Computed values

Calculations on GdCuO2 in R-3m with HSE yield a unit-cell volume (hexagonal axes, Z = 3) of 193.2 Å³ and a volume per atom of 16.10 Å³.

Calculations on IrCuCdGa in I-4m2 with PET-MAD-S 1.6 (machine-learned potential) yield a unit-cell volume of 119.0 Å³ and a number of atoms in the cell of 8.

Calculations on V3Mo3N4 in P4mm with GGA-PBEsol yield a cell volume V of 101.5 Å³ and a number of formula units Z of 1.

Calculations on NaLiPb2S3 in Cm with r²SCAN yield a cell volume of 365.3 Å³ and a number of formula units Z of 2.